Calculated properties

Formula  Space group  Case  Method  Result
MgAl2S4  R-3m  (0001) surface, ending in S over Al, from the bulk band edges  HSE06 hybrid DFT  surface electron affinity (EA) 2.97 eV
RhSbS4  C2/m  -  r2SCAN+rVV10  average frequency weighted by the Rh partial VDOS 207 cm⁻¹; average frequency weighted by the Sb partial VDOS 155 cm⁻¹; average frequency weighted by the S partial VDOS 272 cm⁻¹